First-principles data

## NaHSeO4 (No. 14), evaluated at temperature T = 300 K
r2SCAN results
cubic forces at classical thermal displacements percent of harmonic: 17